DFT results

According to r²SCAN+rVV10, LaSb<sub>3</sub> (Pm-3m, No. 221) has a number of electrons in occupied 5d states per La atom of 2.2, a number of electrons in occupied 4f states per La atom of 0.3, a centroid of the occupied La 4f PDOS (E<sub>F</sub> = 0) of -1.28 eV, a number of electrons in occupied 5s states per Sb atom of 1.7, a centroid of the occupied Sb 5s PDOS (E<sub>F</sub> = 0) of -9.15 eV and a number of electrons in occupied 5p states per Sb atom of 3.2.

According to r²SCAN with HSE06 band edges, a F<sub>O</sub> center in ScTiSbO<sub>6</sub> (P-31c, No. 163) has a spectral width of the emission at T = 300 K (h⁺ capture, initial q = 0) of 0.64 eV.

According to DFT (r2SCAN), Mg3Pd3Ga (R-3m) has an average partial charge on magnesium by Bader partitioning of 1.55 e, an average partial charge on palladium by Bader partitioning of -1.59 e and an average partial charge on gallium by Bader partitioning of 0.12 e.

At the DFT (r2SCAN) level, KNa<sub>2</sub>PuO<sub>5</sub> (Immm, No. 71) shows a conduction-band density-of-states effective mass of 9.8 m_0, a conduction-band effective DOS at 300 K of 7.7e+20 per cm³, an energy of the next same-spin conduction band above the lowest conduction band of 0.01 eV, a valence-band hole effective mass of 5.2 m_0, a hole DOS effective mass of 7.5 m_0 and a VB effective density of states at 300 K of 5.1e+20 per cm³.

According to DFT (PBEsol), InGa<sub>5</sub>As<sub>6</sub> (P31m, No. 157) has a stiffness matrix element C33 of 144.5 GPa, a stiffness matrix element C44 of 31.53 GPa, a ν<sub>VRH</sub> of 0.256, a Vickers hardness predicted by an empirical model of 5.863 GPa, a polycrystalline longitudinal sound velocity of 4.691 km s⁻¹ and a speed of sound (shear waves, polycrystal) of 2.686 km s⁻¹.

According to DFT (r2SCAN), Sc5Ge4 (Pnma) has a ΔE<sub>f</sub> of -0.9 eV/atom.

According to r²SCAN + spin-orbit coupling, K<sub>2</sub>ThP<sub>2</sub> (P-3m1, No. 164) has a r2SCAN gap with SOC of 1.42 eV.

According to r²SCAN + spin-orbit coupling, free carriers (electrons) in Ba<sub>3</sub>Mg<sub>2</sub>Sb<sub>4</sub> (C2/m, No. 12) (remark: The undoped crystal's own electrons and holes change the coefficient by 10 μV/K or more up to 10²⁰ per cm³ at 300 K, up to 10²⁰ at 600 K and up to 10²⁰ at 900 K, and the second set's often at heavier doping and lower temperature too. Those values hang on the overlap, and on giving electrons and holes the same relaxation time. r2SCAN can close a real gap. HSE06 gives these bands no gap) has a thermopower at 900 K for a doping level of 1e+18 cm⁻³ of -28 μV K⁻¹, a thermopower at 900 K for a doping level of 1e+19 cm⁻³ of -30 μV K⁻¹, a thermopower at 900 K for a doping level of 1e+20 cm⁻³ of -48 μV K⁻¹ and a thermopower at 900 K for a doping level of 1e+21 cm⁻³ of -33 μV K⁻¹.